We ran r²SCAN+rVV10 on MgHgZn2Se4 in I-42m and found that its gravimetric heat capacity (T = 300 K) is 0.282 kJ/(kg K).
When Y2SiO4(CO3) in P-1 is calculated with r²SCAN, the gravimetric heat capacity (T = 300 K) is 0.552 kJ/(kg K).